Simulation summary

rVV10 gives C6H8N3O5Re [P-1] a volume of the conventional unit cell (Z = 2) of 465.8 Å³.
EAM (force field) gives δ-Pd2Al3 [P-3m1] a unit cell volume of 88.49 Å³ and a number of formula units Z of 1.
MACE-MPA-0 (machine-learned potential) gives RbGaGeBr5Cl [P1] a cell volume (9 atoms) of 323.6 Å³.
r2SCAN gives Hf5NiSb3 [P63/mcm] a unit cell volume of 359.3 Å³, a number of formula units Z of 2 and a volume per atom of 19.96 Å³.
PET-MAD-S 1.6+D3(BJ) (machine-learned potential) predicts that K2TeBr4I2 [C2/m] has a unit cell volume (18 atoms) of 651.3 Å³.
PBE predicts that HfZrO4 [P2_1/m] has a volume of the conventional unit cell of 137.3 Å³ and a number of atoms in the cell of 12.
r2SCAN gives Cr2CoIr2B4 [Cmmm] a volume of the conventional unit cell of 176.8 Å³ and a number of formula units Z of 2.
PET-OMat-S (machine-learned potential) predicts that TiMoSiC3 [P3m1] has a unit cell volume (Z = 2) of 146.0 Å³.
rVV10 predicts that C6H3Cl3 [C2/c] has a volume of the conventional unit cell (48 atoms) of 678.8 Å³.
r2SCAN predicts that Sn4Si [P-3] has a unit cell volume (70 atoms) of 2230 Å³ and a volume per atom of 31.85 Å³.
revPBE predicts that orthorhombic CrAs has a volume of the unit cell of 129.6 Å³, a number of formula units Z of 4 and a volume per atom of 16.20 Å³.
r2SCAN predicts that Al2GeSe [Pna21] has a unit cell volume (16 atoms) of 379.2 Å³.
rVV10 predicts that Sn4S6TeSe [P3m1] has a cell volume of 304.5 Å³, a number of atoms in the cell of 12 and a volume per atom of 25.38 Å³.
r2SCAN gives CuSiAsO [R3m] a cell volume (hexagonal axes, 12 atoms) of 192.5 Å³ and a volume per atom of 16.04 Å³.
r2SCAN gives 2H-GaAs a conventional cell volume of 90.99 Å³ and a number of formula units Z of 2.
PET-MAD-S 1.6 (machine-learned potential) predicts that AlGaV2O8 [Cm] has a cell volume of 264.1 Å³ and a number of formula units Z of 2.